DFT results

Within AM05, NaLiZnO2 [P3m1] is found to have a unit cell volume of 54.66 Å³, a number of atoms in the cell of 5 and a volume per atom of 10.93 Å³. Within r2SCAN+rVV10, BaZnF4 (barium zinc fluoride) [Cmc2_1] is found to have a unit cell volume of 347.7 Å³ and a number of atoms in the cell of 24. CsZnAs [P4/nmm] was studied in PET-OMAD-S (machine-learned potential), where its unit cell volume (Z = 2) equals 164.1 Å³ and its volume per atom equals 27.36 Å³. CuInGeTe3Se [P1] was studied in PET-OMAD-S (machine-learned potential), where its unit cell volume (7 atoms) equals 198.5 Å³. Within HSE06+D3(BJ), In2SiGeS6 [Cm] is found to have a unit cell volume of 427.5 Å³ and a number of atoms in the cell of 20. Within DFT (LDA), C15 ZrZn2 [Fd-3m] is found to have a unit cell volume (Z = 8) of 371.0 Å³. PdCuNiSn2 [P3m1] was studied in hybrid DFT (HSE06), where its unit cell volume equals 86.44 Å³, its number of atoms in the cell equals 5 and its volume per atom equals 17.29 Å³. Within DFT-PBEsol, TaNb3Pt4Si4 [Pm] is found to have a unit cell volume of 179.4 Å³ and a number of formula units Z of 1. CdZnTiSe4 [I-4] was studied in PET-OMat-S (machine-learned potential), where its unit cell volume (Z = 2) equals 387.0 Å³. MgRuPd2 [P4/mmm] was studied in hybrid DFT (HSE06), where its unit cell volume equals 58.96 Å³ and its number of formula units Z equals 1. Cd3Se2Te [P-3m1] was studied in DFT-PBE, where its unit cell volume (Z = 1) equals 150.7 Å³ and its volume per atom equals 25.12 Å³. GaAsS4 [I-4] was studied in vdW-DF3-opt2 (remark: doubtful: it relaxed to a cell whose proportions differ from the given one's by over 8%), where its unit cell volume (Z = 2) equals 276.4 Å³. Yb2InN [Cmcm] was studied in DFT (r2SCAN), where its unit cell volume equals 322.7 Å³ and its number of atoms in the cell equals 16. Cs2SeO3 (cesium selenite) [P-3m1] was studied in SevenNet-l3i5 (machine-learned potential), where its unit cell volume equals 311.7 Å³ and its number of formula units Z equals 2. Within CHGNet 0.3.0 (machine-learned potential), CdSe [Fm-3m] is found to have a unit cell volume of 194.0 Å³ and a number of formula units Z of 4. Within PET-OMat-S (machine-learned potential), Sr2MnFeO6 [Fm-3m] is found to have a unit cell volume of 476.5 Å³ and a number of formula units Z of 4. Within DFT-PBEsol, IrRhPt10 [C2/m] is found to have a unit cell volume (Z = 2) of 355.8 Å³. Within r2SCAN+rVV10+SOC, Pt3Te4Se2 [R3] is found to have a unit cell volume (hexagonal axes, Z = 3) of 638.7 Å³ and a volume per atom of 23.65 Å³. Sc4SbTe4 [I4/m] was studied in DFT-PBEsol, where its unit cell volume equals 477.8 Å³ and its number of formula units Z equals 2. Within DFT-PBEsol, Mn6Bi3SeS2 [C2/m] is found to have a unit cell volume (24 atoms) of 430.3 Å³. Within DFT-PBEsol, TaNbWC3 [P3m1] is found to have a unit cell volume (6 atoms) of 64.30 Å³. Zr5C2N3 [I4/mmm] was studied in MACE-MPA-0 (machine-learned potential), where its unit cell volume equals 252.4 Å³, its number of formula units Z equals 2 and its volume per atom equals 12.62 Å³. Heusler Rh2MnGe was studied in DFT (r2SCAN), where its unit cell volume equals 220.0 Å³, its number of atoms in the cell equals 16 and its volume per atom equals 13.75 Å³. L12 Pd3Sn was studied in DFT (r2SCAN), where its unit cell volume equals 64.35 Å³ and its number of formula units Z equals 1. ordered Ag8Si0.5Ge0.5 [C2/m] was studied in DFT-PBEsol, where its unit cell volume equals 595.3 Å³ and its number of atoms in the cell equals 36. Within DFT-PBEsol, AlGa3P3As [Pm] is found to have a unit cell volume of 166.4 Å³, a number of formula units Z of 1 and a volume per atom of 20.80 Å³. Within DFT (r2SCAN), δ-uranium(VI) oxide is found to have a unit cell volume (4 atoms) of 70.96 Å³. Within DFT-PBEsol, Sc3Zn2AlN [Fd-3m] is found to have a unit cell volume (112 atoms) of 1717 Å³ and a volume per atom of 15.33 Å³. Ni5CuAl4 [P4/mmm] was studied in N12, where its unit cell volume equals 114.3 Å³, its number of atoms in the cell equals 10 and its volume per atom equals 11.43 Å³. zinc-blende indium(III) phosphide [F-43m] was studied in SCAN, where its unit cell volume (8 atoms) equals 204.5 Å³. ordered In0.5Al0.5P [P-4m2] was studied in DFT (r2SCAN), where its unit cell volume (4 atoms) equals 91.64 Å³. Within sX-LDA, Li2SnF6 [P-31m] is found to have a unit cell volume of 86.87 Å³, a number of atoms in the cell of 9 and a volume per atom of 9.652 Å³.